First-principles data

ZnGa2TiO6 (space group C2/m) by DFT-r2SCAN → unit cell volume 835.2 Å³, number of atoms in the cell 80, volume per atom 10.44 Å³
CuAsSe (space group P-3m1) by PET-MAD-S 1.6 (machine-learned potential) → cell volume V (6 atoms) 130.3 Å³, volume per atom 21.72 Å³
Ruddlesden–Popper Ba3Zr2O7 by PET-OMat-S (machine-learned potential) → conventional cell volume 395.5 Å³, number of formula units Z 2
YGa3N4 (space group R3m) by PET-OMat-S (machine-learned potential) → volume of the unit cell (hexagonal axes) 320.1 Å³, number of formula units Z 3, volume per atom 13.34 Å³
Mn4S3Se (space group P3m1) by DFT-PBEsol → unit cell volume (8 atoms) 176.5 Å³
skippenite (Bi2Se2Te) by DFT (LDA) → cell volume (hexagonal axes, 15 atoms) 435.9 Å³
ScC3O6H3 (space group R3m) by DFT-PBEsol → volume of the conventional unit cell (hexagonal axes) 331.2 Å³, number of atoms in the cell 39, volume per atom 8.492 Å³
ReSnS2Te2 (space group Imm2) by DFT-r2SCAN → cell volume (24 atoms) 671.6 Å³
BaCaSbH (space group P-6m2) by AM05 → unit-cell volume (4 atoms) 110.8 Å³
ZrNb2Ga9 (space group C2/m) by DFT-PBE → unit cell volume (Z = 2) 400.8 Å³, volume per atom 16.70 Å³
ZrRuAs (space group P-62m) by DFT-PBEsol → conventional cell volume 145.0 Å³, number of formula units Z 3, volume per atom 16.11 Å³
PdCdSb (space group F-43m) by DFT-r2SCAN → unit cell volume 262.7 Å³, number of atoms in the cell 12, volume per atom 21.89 Å³